HSE06 run on YCu2F6 (space group C2/m) finished: calculated single-spin-channel band gap = 5.33 eV